When AlAu2 (space group Pnma, orthorhombic) is calculated with DFT-r2SCAN, the ΔHf is -0.32 eV/atom. Experiment gives AlAu2 (γ) a formation enthalpy of -0.3617 eV/atom.
When AgW(PO4)2 (space group C2/m) is calculated with r2SCAN+U, the energy above the convex hull is 29 meV per atom and the mass density is 4.66 g/cm³.
When PbTlI3 (space group Cmcm, orthorhombic) is calculated with r2SCAN+rVV10, the shear elastic modulus is 6.8 GPa, the modulus of elasticity is 18.6 GPa, the Poisson's ratio σ is 0.36, the mass density is 6.48 g/cm³, the bulk modulus is 21.7 GPa and the universal elastic anisotropy index is 2.7. As measured, it has a density of 6.6 g/cm³ (measured density).
We ran DFT-r2SCAN on TlBa2NaI6 (space group R3, rhombohedral) and found that its wavenumber of the lowest-lying optical phonon at the Brillouin zone centre (negative if imaginary) is 24.91 cm-1, its mean high-frequency relative permittivity is 3.371, its long-wavelength index of refraction (isotropic average) is 1.836 and its extraordinary minus ordinary refractive index is -0.013.